## In5AlP3Sb3 (space group P3m1)
SevenNet-0 (machine-learned potential) results
unit cell volume (Z = 1): 364.1 Å³
volume per atom: 30.34 Å³

## B19 MoRh
r2SCAN results
unit cell volume: 57.92 Å³
number of atoms in the cell: 4